Computed values

## Li4RuSbO6 (C2)
r2SCAN results
distance to the convex hull: 28 meV per atom
atomization energy per atom: 4.51 eV atom⁻¹
crystal density: 5.08 g/cc
heat of formation with spin-orbit effects included: -1.822 eV atom⁻¹

## Ra2ZnAs2 (Ibam)
r2SCAN+rVV10 results
distance to the convex hull: 0.0 meV per atom
atomization energy per atom: 3.28 eV atom⁻¹
crystal density: 6.85 g/cc
heat of formation with spin-orbit effects included: -1.052 eV atom⁻¹

## BaSr2MnO5 (I4/mcm)
r2SCAN+U results
distance to the convex hull: 75 meV per atom
crystal density: 5.36 g/cc

## LiDySe2 (R-3m)
r2SCAN results
remark: 4f levels left out
distance to the convex hull: 0.0 meV per atom
crystal density: 5.89 g/cc

## C14H10ClNO6 (P-1)
r2SCAN+rVV10 results
distance to the convex hull: 209 meV per atom
atomization energy per atom: 5.25 eV atom⁻¹
crystal density: 1.69 g/cc

## K4BaPu3O12 (Im-3m)
r2SCAN results
distance to the convex hull: 39 meV per atom
atomization energy per atom: 5.06 eV atom⁻¹
crystal density: 6.07 g/cc
heat of formation with spin-orbit effects included: -2.669 eV atom⁻¹

## SrYAgSeS2 (Cmcm)
r2SCAN results
distance to the convex hull: 70 meV per atom
atomization energy per atom: 4.66 eV atom⁻¹
crystal density: 4.85 g/cc

## NaCuPO4 (P21/c)
r2SCAN+U results
distance to the convex hull: 0.0 meV per atom
crystal density: 3.94 g/cc

## Cs4Na2ScGaF12 (R-3m)
r2SCAN results
distance to the convex hull: 0.0 meV per atom
atomization energy per atom: 4.45 eV atom⁻¹
crystal density: 4.37 g/cc

## MgAlVO4 (Imma)
r2SCAN+U results
distance to the convex hull: 27 meV per atom
crystal density: 3.98 g/cc

## C16H13ClO2 (P21)
r2SCAN+rVV10 results
distance to the convex hull: 221 meV per atom
atomization energy per atom: 5.14 eV atom⁻¹
crystal density: 1.47 g/cc

## PtGeTe (Pca21)
r2SCAN results
distance to the convex hull: 14 meV per atom
atomization energy per atom: 4.44 eV atom⁻¹
crystal density: 10.48 g/cc
heat of formation with spin-orbit effects included: -0.473 eV atom⁻¹

## scheelite-type KOsO4
r2SCAN results
distance to the convex hull: 0.0 meV per atom
atomization energy per atom: 4.79 eV atom⁻¹
crystal density: 4.78 g/cc
heat of formation with spin-orbit effects included: -1.403 eV atom⁻¹

## Ca2Y3Si3O13 (P63/m)
r2SCAN results
distance to the convex hull: 37 meV per atom
atomization energy per atom: 6.61 eV atom⁻¹
crystal density: 4.06 g/cc

## C12H11NO3 (Pc)
r2SCAN+rVV10 results
distance to the convex hull: 183 meV per atom
atomization energy per atom: 5.13 eV atom⁻¹
crystal density: 1.44 g/cc

## Rb6H2ICl3 (C2/m)
r2SCAN+rVV10 results
distance to the convex hull: 45 meV per atom
atomization energy per atom: 2.73 eV atom⁻¹
crystal density: 2.91 g/cc
heat of formation with spin-orbit effects included: -1.472 eV atom⁻¹

## Pu(PO4)F (Pnma)
r2SCAN results
distance to the convex hull: 0.0 meV per atom
atomization energy per atom: 5.79 eV atom⁻¹
crystal density: 6.29 g/cc
heat of formation with spin-orbit effects included: -3.112 eV atom⁻¹

## C27H28AsI2PPd (P1)
r2SCAN+rVV10 results
distance to the convex hull: 153 meV per atom
atomization energy per atom: 4.82 eV atom⁻¹
crystal density: 2.05 g/cc
heat of formation with spin-orbit effects included: -0.026 eV atom⁻¹

## La2(C4O4)(SO4)2·4H2O (P21/c)
r2SCAN+rVV10 results
distance to the convex hull: 90 meV per atom
atomization energy per atom: 5.02 eV atom⁻¹
crystal density: 3.22 g/cc

## LiFeV(PO4)2(OH)2 (P1)
r2SCAN+U results
distance to the convex hull: 14 meV per atom
crystal density: 3.19 g/cc

## TmVO3 (Pnma)
r2SCAN+U results
remark: 4f levels left out
distance to the convex hull: 0.0 meV per atom
crystal density: 8.17 g/cc
net moment of the non-4f electrons: 0.00 μB per formula unit

## Tl3Np2PuSe6 (C2/m)
r2SCAN+rVV10 results
distance to the convex hull: 0.0 meV per atom
atomization energy per atom: 4.45 eV atom⁻¹
crystal density: 8.33 g/cc

## AlGeTe (R-3m)
r2SCAN+rVV10 results
distance to the convex hull: 0.0 meV per atom
atomization energy per atom: 3.77 eV atom⁻¹
crystal density: 4.47 g/cc
heat of formation with spin-orbit effects included: -0.325 eV atom⁻¹

## Sr3La3Sn4 (Amm2)
r2SCAN results
distance to the convex hull: 60 meV per atom
atomization energy per atom: 3.81 eV atom⁻¹
crystal density: 5.46 g/cc
heat of formation with spin-orbit effects included: -0.794 eV atom⁻¹